| Crystal | Space group | Case | Functional | Remark | Result |
|---|---|---|---|---|---|
| BaTi5O11 | P21/c | interstitial O | r2SCAN with HSE06 band edges | further charges may be stable | charge-state transition level (4+/3+) referenced to the VBM 0.84 eV; charge-state transition level (4+/3+) under the CBM 3.45 eV; charge-state transition level (3+/0) referenced to the VBM 1.32 eV; charge-state transition level (3+/0) under the CBM 2.97 eV; charge-state transition level (0/2-) referenced to the VBM 2.63 eV; charge-state transition level (0/2-) under the CBM 1.65 eV |
| rhombohedral RbBe2UCl8 | R-3 | - | r2SCAN+U | - | mean Bader atomic volume of rubidium 29.9 Å3; mean Bader atomic volume of beryllium 1.8 Å3; mean Bader atomic volume of uranium 22.1 Å3; mean Bader atomic volume of chlorine 32.5 Å3 |
| rhombohedral Mg2Rh3Ge2 | R-3m | - | DFT (PBEsol) | - | C33 152.6 GPa; C44 57.45 GPa; Poisson's ratio (Hill) 0.307; longitudinal acoustic velocity (polycrystalline average) 5.139 km/s; polycrystalline transverse sound velocity 2.713 km/s; θD from elastic constants 361.7 K |
| CrS2 | R3m | sheet, 1 layer | DFT (LDA) | - | cleaving energy 0.2 J m-2 |
| monoclinic calcium zirconium selenide | C2/m | - | DFT (r2SCAN) | - | volume 28 Å3/atom |
| monoclinic CH8GaN | C2/c | - | hybrid DFT (HSE06) | - | calculated band gap 6.4 eV |
| orthorhombic LiTl2CuCl4 | Fddd | - | r2SCAN+rVV10 | - | Vzz(Li) -0.022 ×10²¹ V/m²; EFG asymmetry parameter η at the Li site 0.78; absolute value of the nuclear quadrupole coupling constant of lithium 0.022 MHz; max. NQR freq. (Li) 0.012 MHz; Vzz(Tl) -3.42 ×10²¹ V/m²; EFG asymmetry parameter η at the Tl site 0.56 |
| tetragonal ZrTi4Rh5 | P4/mmm | - | DFT (r2SCAN) | - | closest Ti–Rh contact distance 2.59 Å; closest Zr–Rh contact distance 2.97 Å |
| orthorhombic Ta2CuSi | Amm2 | - | DFT (r2SCAN) | - | orbital-resolved DOS at EF for Ta 5d (eV⁻¹ per Ta atom) 0.63; orbital-resolved DOS at EF for Cu 3d (eV⁻¹ per Cu atom) 0.13; orbital-resolved DOS at EF for Si 3p (eV⁻¹ per Si atom) 0.064 |
| Mn8O13F3 | P1 | - | r2SCAN+U | - | bare plasma frequency ωpl 0.29 eV; r.m.s. Fermi speed 0.93 ×10⁵ m/s; figure of merit ρ0λ 620 ×10⁻¹⁶ Ω m²; minimum plasma frequency 0.14 eV; largest principal plasma frequency 0.38 eV; ρλ product along the best axis 403 ×10⁻¹⁶ Ω m² |
| hexagonal gallium(III) sulfide | - | In_Ga (site 2 of 2), 1 of 12 replaced | DFT (r2SCAN) | - | a 6.524 Å; unit-cell parameter c 18.23 Å; mean distance between the dopant and its 4 nearest neighbours 2.473 Å; relative change in mean atomic volume 2.013 % |
| orthorhombic barium digermanate | Cmce | Cl_O, 8e Wyckoff site, (x, y, z) = (0.25, 0.25, 0.25) | r2SCAN with HSE06 band edges | - | charge-state transition level (+/0) referenced to the VBM 3.88 eV; charge-state transition level (+/0) under the CBM 0.02 eV |